{"compound": "RuRhGa2", "space_group": "Fm-3m, No. 225", "method": "PBEsol", "volume of the conventional unit cell [Å³]": 213.3, "number of formula units Z": 4}